Simulation summary

At the PBE+D3(BJ) level, a freestanding sheet of InS (indium monosulfide) (bilayer, parallel stacking, S over S) shows an adhesion energy between the two layers of 0.177 J/m².
At the DFT (r2SCAN) level, a freestanding sheet of InTe (indium monotelluride) (bilayer, 0° twist, Te at the hollow site) (remark: doubtful: it includes the strain energy of another functional's geometry) shows an adhesion energy between the two layers of 0.016 J/m².
At the PBE+D3 level, a freestanding sheet of CdBr₂ (cadmium(II) bromide) (bilayer, 180° twist, Br on top of Br) shows an adhesion energy between the two layers of 0.128 J/m².
According to revPBE+D3(BJ), a freestanding sheet of BiSbSe₂Te (180°-twisted bilayer, Se-on-Sb stacking) has an adhesion energy between the two layers of 0.581 J/m².
According to DFT-LDA, a freestanding sheet of SnS₂ (tin(IV) sulfide) (bilayer, parallel stacking, S over Sn) has an adhesion energy between the two layers of 0.147 J/m².
According to PET-OMat-S+D3(BJ) (machine-learned potential), a freestanding sheet of ordered In₀.₅Ga₀.₅S (bilayer, parallel stacking, S over In) has an adhesion energy between the two layers of 0.287 J/m².
At the rev-vdW-DF2 level, a freestanding sheet of MoSe₂ (molybdenum diselenide) (bilayer, parallel stacking, Se over Se) shows an adhesion energy between the two layers of 0.228 J/m².
At the HSEsol level, a freestanding sheet of SbGaSe₂S (180°-twisted bilayer, Se-on-S stacking) (remark: doubtful: it includes the strain energy of another functional's geometry) shows an adhesion energy between the two layers of 0.003 J/m².